First-principles data

- GdOBr (gadolinium oxybromide) (space group No. 129): r2SCAN+rVV10 (remark: without LO-TO splitting) highest zone-center phonon 516 cm-1
- PbSb2O6-type manganese antimonate: r2SCAN+U (remark: without LO-TO splitting) highest zone-center phonon 657 cm-1
- TiMnIrSn (space group No. 216): DFT (LDA) (remark: without LO-TO splitting) highest zone-center phonon 242 cm-1